Sr5Bi3F in I4/mcm, at 300 K
functional: r2SCAN+rVV10
a-axis lattice thermal conductivity of a single 100 nm grain: 0.59 W/(m K)
lattice thermal conductivity κ$_{L}$ of an individual 100 nm crystallite along the b axis: 0.59 W/(m K)
phonon thermal conductivity in the c direction inside one 100 nm grain: 0.67 W/(m K)

Sr$_{6}$TeSe$_{3}$S$_{2}$ in #12, T = 600 K
functional: r2SCAN+rVV10
a-axis lattice thermal conductivity of a single 100 nm grain: 1.6 W/(m K)
lattice thermal conductivity κ$_{L}$ of an individual 100 nm crystallite along the b axis: 2.0 W/(m K)
phonon thermal conductivity in the c direction inside one 100 nm grain: 1.8 W/(m K)

Na$_{3}$SmBr$_{6}$ in #148, T = 300 K
functional: r2SCAN+rVV10
a-axis lattice thermal conductivity of a single 100 nm grain: 0.45 W/(m K)
lattice thermal conductivity κ$_{L}$ of an individual 100 nm crystallite along the b axis: 0.45 W/(m K)
phonon thermal conductivity in the c direction inside one 100 nm grain: 0.68 W/(m K)

BiGaTeO$_{6}$ in #149, T = 300 K
functional: DFT (r2SCAN)
a-axis lattice thermal conductivity of a single 100 nm grain: 4.3 W/(m K)
lattice thermal conductivity κ$_{L}$ of an individual 100 nm crystallite along the b axis: 4.3 W/(m K)
phonon thermal conductivity in the c direction inside one 100 nm grain: 3.5 W/(m K)

LiBeBO3 in P-1, at 300 K
functional: DFT (r2SCAN)
a-axis lattice thermal conductivity of a single 100 nm grain: 15 W/(m K)
lattice thermal conductivity κ$_{L}$ of an individual 100 nm crystallite along the b axis: 16 W/(m K)
phonon thermal conductivity in the c direction inside one 100 nm grain: 7.5 W/(m K)

Na2NiO2 in Cmc21, at 600 K
functional: r2SCAN+U
a-axis lattice thermal conductivity of a single 100 nm grain: 9.0 W/(m K)
lattice thermal conductivity κ$_{L}$ of an individual 100 nm crystallite along the b axis: 2.0 W/(m K)
phonon thermal conductivity in the c direction inside one 100 nm grain: 1.7 W/(m K)

monoclinic Li$_{2}$Co(SO$_{4}$)$_{2}$, T = 600 K
functional: r2SCAN+U
a-axis lattice thermal conductivity of a single 100 nm grain: 1.8 W/(m K)
lattice thermal conductivity κ$_{L}$ of an individual 100 nm crystallite along the b axis: 1.4 W/(m K)
phonon thermal conductivity in the c direction inside one 100 nm grain: 1.7 W/(m K)

Dy$_{3}$ReO$_{7}$ in #20, T = 300 K
functional: DFT (r2SCAN)
a-axis lattice thermal conductivity of a single 100 nm grain: 1.8 W/(m K)
lattice thermal conductivity κ$_{L}$ of an individual 100 nm crystallite along the b axis: 2.1 W/(m K)
phonon thermal conductivity in the c direction inside one 100 nm grain: 2.9 W/(m K)